| Formula | Space group | Functional | Remark | ΔE_f [eV per atom] |
|---|---|---|---|---|
| Heusler Ru2TiSi | - | AM05 | - | -0.94 |
| ZrTi4Ir | C2/m | PBEsol | - | -0.36 |
| W2Ir3Co3 | Pm | AM05 | doubtful: it includes the strain energy of another functional's geometry | -0.24 |
| Ac6CdGe2S14 | P3 | r2SCAN+rVV10 | - | -1.93 |
| MgZnTaN3 | Cc | HSE06 | - | -0.85 |
| Li3Zr3PdPt2Ga3 | Imm2 | MS-B86bl | - | -0.83 |
| Li2CdSnTe4 | I-4 | r2SCAN+rVV10 | - | -0.64 |
| LaBiZnO4 | P21/c | r2SCAN+rVV10 | - | -2.26 |